First-principles data

- ordered In1.5Ga0.5O3 (space group R3, #146): SevenNet-0+D3(BJ) (machine-learned potential) unit cell volume (hexagonal axes, 30 atoms) 365.7 Å³, volume per atom 12.19 Å³
- In4TeSe2S (space group P3m1, #156): SevenNet-l3i5+D3(BJ) (machine-learned potential) unit cell volume (8 atoms) 244.7 Å³
- Hf3N4 (space group Pnma, #62): r²SCAN unit cell volume 322.3 Å³, number of atoms in the cell 28
- Mn2Zr3S8 (space group C2/m, #12): GAM unit cell volume (26 atoms) 591.2 Å³, volume per atom 22.74 Å³
- Hf3Ir3Ge2Si (space group P-62m, #189): GGA-PBEsol unit cell volume 142.7 Å³, number of atoms in the cell 9
- Nb2Mo2Co3 (space group P3m1, #156): GGA-PBEsol unit cell volume (Z = 1) 94.66 Å³
- BiCuSe2 (space group Pnma, #62): r2SCAN+rVV10 unit cell volume (Z = 4) 393.8 Å³
- Heusler HfCo2Ga: BEEF-vdW unit cell volume (16 atoms) 220.2 Å³